First-principles data

DFT (r2SCAN) predicts that orthorhombic PtSrP₂ (space group Cmcm, orthorhombic) has an energy above the convex hull of 46 meV per atom, an energy of cohesion of 4.60 eV per atom, a Fermi-level density of states of 0.21 per eV per atom, a band-structure Sommerfeld coefficient γ_band of 1.96 mJ/(mol K²), a density of 6.88 g/cc and a ΔH_f (incl. SOC) of -1.024 eV per atom.
DFT (r2SCAN) predicts that Pt2MnIn (space group Pmmn) has an energy above the convex hull of 70 meV per atom, an energy of cohesion of 4.87 eV per atom, a Fermi-level density of states of 0.25 per eV per atom, a band-structure Sommerfeld coefficient γ_band of 2.32 mJ/(mol K²), a density of 14.28 g/cc and a ΔH_f (incl. SOC) of -0.588 eV per atom.
DFT (r2SCAN) predicts that hexagonal Sn₂Al₃MnSc₃ (space group P6̄2m, hexagonal) has an energy above the convex hull of 59 meV per atom, an energy of cohesion of 4.13 eV per atom, a Fermi-level density of states of 0.53 per eV per atom, a band-structure Sommerfeld coefficient γ_band of 11.16 mJ/(mol K²), a density of 4.78 g/cc and a ΔH_f (incl. SOC) of -0.505 eV per atom.
DFT (r2SCAN) predicts that orthorhombic Zn₂Ag₅Sr (space group Immm, orthorhombic) has an energy above the convex hull of 74 meV per atom, an energy of cohesion of 2.49 eV per atom, a Fermi-level density of states of 0.38 per eV per atom, a band-structure Sommerfeld coefficient γ_band of 7.12 mJ/(mol K²) and a density of 7.81 g/cc.
r2SCAN+rVV10 predicts that rhombohedral Np₃NaRb₄S₈ (space group R3̄m, rhombohedral) has an energy above the convex hull of 14 meV per atom, an energy of cohesion of 4.51 eV per atom, a Fermi-level density of states of 0.25 per eV per atom, a band-structure Sommerfeld coefficient γ_band of 9.6 mJ/(mol K²), a density of 4.97 g/cc and a ΔH_f (incl. SOC) of -1.761 eV per atom.
DFT (r2SCAN) gives orthorhombic Pt₅Mo (space group Cmmm, orthorhombic) an energy above the convex hull of 40 meV per atom, an energy of cohesion of 5.88 eV per atom, a Fermi-level density of states of 0.96 per eV per atom, a band-structure Sommerfeld coefficient γ_band of 13.56 mJ/(mol K²), a density of 19.41 g/cc and a ΔH_f (incl. SOC) of -0.196 eV per atom.
DFT (r2SCAN) gives Pd6Zn5 (space group Immm) an energy above the convex hull of 46 meV per atom, an energy of cohesion of 3.42 eV per atom, a Fermi-level density of states of 0.20 per eV per atom, a band-structure Sommerfeld coefficient γ_band of 5.3 mJ/(mol K²) and a density of 10.02 g/cc.
DFT (r2SCAN) predicts that orthorhombic Ga₂ZnAg₂ (space group Cmc2₁, orthorhombic) has an energy above the convex hull of 79 meV per atom, an energy of cohesion of 2.53 eV per atom, a Fermi-level density of states of 0.23 per eV per atom, a band-structure Sommerfeld coefficient γ_band of 2.70 mJ/(mol K²) and a density of 8.24 g/cc.
DFT (r2SCAN) predicts that tetragonal PtPd₁₅Fe₄ (space group P4/mmm, tetragonal) has an energy above the convex hull of 21 meV per atom, an energy of cohesion of 4.43 eV per atom, a Fermi-level density of states of 0.67 per eV per atom, a band-structure Sommerfeld coefficient γ_band of 31.4 mJ/(mol K²), a density of 11.53 g/cc and a ΔH_f (incl. SOC) of -0.134 eV per atom.
DFT (r2SCAN) predicts that monoclinic RhLa₄Ge (space group C2/c, monoclinic) has an energy above the convex hull of 78 meV per atom, an energy of cohesion of 4.80 eV per atom, a Fermi-level density of states of 0.73 per eV per atom, a band-structure Sommerfeld coefficient γ_band of 10.32 mJ/(mol K²) and a density of 6.89 g/cc.
DFT (r2SCAN) predicts that monoclinic AuCuCa₂Sb₂ (space group Pm, monoclinic) has an energy above the convex hull of 49 meV per atom, an energy of cohesion of 3.57 eV per atom, a Fermi-level density of states of 0.02 per eV per atom, a band-structure Sommerfeld coefficient γ_band of 0.30 mJ/(mol K²), a density of 6.62 g/cc and a ΔH_f (incl. SOC) of -0.812 eV per atom.
DFT (r2SCAN) predicts that monoclinic Ni₇Fe₅ (space group C2/m, monoclinic) has an energy above the convex hull of 46 meV per atom, an energy of cohesion of 4.72 eV per atom, a Fermi-level density of states of 0.64 per eV per atom, a band-structure Sommerfeld coefficient γ_band of 18.2 mJ/(mol K²) and a density of 8.60 g/cc.
DFT (r2SCAN) gives hexagonal ZnAuAg (space group P6₃/mmc, hexagonal) an energy above the convex hull of 0.0 meV per atom, an energy of cohesion of 2.76 eV per atom, a Fermi-level density of states of 0.27 per eV per atom, a band-structure Sommerfeld coefficient γ_band of 1.89 mJ/(mol K²), a density of 12.53 g/cc and a ΔH_f (incl. SOC) of -0.171 eV per atom.
DFT (r2SCAN) gives cubic Cr₄GaZnSe₈ (space group F4̄3m, cubic) an energy above the convex hull of 18 meV per atom, an energy of cohesion of 3.56 eV per atom, a Fermi-level density of states of 0.38 per eV per atom, a band-structure Sommerfeld coefficient γ_band of 12.7 mJ/(mol K²) and a density of 5.43 g/cc.
DFT (r2SCAN) predicts that cubic Al₂CrTa₃C (space group Fd3̄m, cubic) has an energy above the convex hull of 0.0 meV per atom, an energy of cohesion of 6.53 eV per atom, a Fermi-level density of states of 0.29 per eV per atom, a band-structure Sommerfeld coefficient γ_band of 4.83 mJ/(mol K²), a density of 11.01 g/cc and a ΔH_f (incl. SOC) of -0.511 eV per atom.
DFT (r2SCAN) gives LaEuPd2 (space group Amm2) an energy above the convex hull of 0.0 meV per atom, an energy of cohesion of 4.36 eV per atom, a Fermi-level density of states of 0.75 per eV per atom, a band-structure Sommerfeld coefficient γ_band of 7.08 mJ/(mol K²) and a density of 8.29 g/cc.